First-principles data

CaSb$_{2}$S$_{3}$I$_{2}$ in C2/m was studied in r2SCAN+rVV10, where its total magnetic moment equals 0.00 μB/formula unit.